Computed values

1. Ag2NaLiZn2Se4 [C222]: PET-OMat-S (machine-learned potential) unit cell volume 613.6 Å³, number of formula units Z 2, volume per atom 30.68 Å³
2. ScMgIrCu [F-43m]: r²SCAN unit cell volume (16 atoms) 253.4 Å³
3. Cd3Y2Al3 [P-6m2]: PBEsol unit cell volume (8 atoms) 187.8 Å³
4. FrKBr2 [R-3m]: r²SCAN unit cell volume (hexagonal axes, Z = 3) 521.3 Å³, volume per atom 43.44 Å³
5. TaCo [P4/mmm]: PBEsol unit cell volume (Z = 1) 27.30 Å³, volume per atom 13.65 Å³
6. ScTi2B4 [Immm]: PET-OMAD-S (machine-learned potential) unit cell volume 141.8 Å³, number of atoms in the cell 14
7. AlBNP [P-6m2]: LDA unit cell volume (4 atoms) 56.20 Å³, volume per atom 14.05 Å³
8. CrAsS4 [C2/m]: rVV10 unit cell volume (Z = 2) 235.8 Å³
9. Mg3ZnGe2Si2N8 [P1]: PBE unit cell volume 184.5 Å³, number of formula units Z 1
10. SnGePb8 [Imm2]: r²SCAN unit cell volume 785.1 Å³, number of formula units Z 2, volume per atom 39.25 Å³
11. In3GaP4 [Pmm2]: r²SCAN+D4 unit cell volume 192.3 Å³, number of formula units Z 1
12. Sr2BC2N2(CN) [Cm]: r²SCAN unit cell volume (18 atoms) 301.7 Å³
13. Mg2Ni [I4/mcm]: r²SCAN unit cell volume (12 atoms) 201.6 Å³
14. SrAl2ZrO6 [P4/mmm]: PBEsol unit cell volume 100.4 Å³, number of atoms in the cell 10
15. ordered Sc0.4In0.4Al0.2N [Imm2]: PBE unit cell volume 232.0 Å³, number of atoms in the cell 20, volume per atom 11.60 Å³
16. ZnBe3O4 [P63mc]: r²SCAN unit cell volume 127.7 Å³, number of atoms in the cell 16, volume per atom 7.980 Å³